Simulation summary

formula & symmetry & theory & result \\
\hline
tetragonal Pd2USi2 & I4/mmm & GGA-PBEsol & current-weighted carrier mean free path ℓ (300 K) 4.1 nm; absolute value of the transport spin polarization 0.0 % \\
Co8N & Fm-3m & GGA-PBEsol & current-weighted carrier mean free path ℓ (300 K) 6.1 nm; net majority-spin polarisation of the electric current 12 % \\